Simulation summary

formula & space group & theory & result \\
\hline
hexagonal Y2In & P63/mmc & PBE & density ρ 5.68 g/cm^3; decomposition energy (negative if stable) -3 meV atom⁻¹; atomization energy per atom 3.96 eV/atom; electronic density of states at the Fermi level N(E_F) 1.32 per eV per atom \\
antiperovskite Co3PdN & - & r²SCAN, from the Fermi surface & mean intraband plasma frequency 2.92 eV \\
monoclinic LuO(OH) (lutetium oxyhydroxide) & P21/m & r²SCANh & magnetic moment per atom 0.0 Bohr magnetons per atom \\
fcc palladium & - & PBEsol & electron-phonon coupling constant λ 0.343; 300 K electron mean free path 7.582 nm \\